DFT results

HfZrN2 (P63/mmc), no spin | r2SCAN | density: 10.45 g/cm³ | E_coh per atom: 7.32 eV per atom | electronic density of states at the Fermi level N(E_F): 0.15 per eV per atom
GdAuAl3 (#129) | r2SCAN | density: 7.34 g/cm³ | signed distance to the hull of all other phases (positive above): 26 meV atom⁻¹ | E_coh per atom: 4.26 eV per atom | electronic density of states at the Fermi level N(E_F): 0.31 per eV per atom
potassium hexafluorostannate(IV) (K2SnF6) (#164) | r2SCAN | density: 3.76 g/cm³ | signed distance to the hull of all other phases (positive above): -68 meV atom⁻¹ | E_coh per atom: 4.13 eV per atom
Au3Cl3F4 (#2) | r2SCAN+rVV10 | density: 6.47 g/cm³ | signed distance to the hull of all other phases (positive above): 36 meV atom⁻¹ | E_coh per atom: 2.69 eV per atom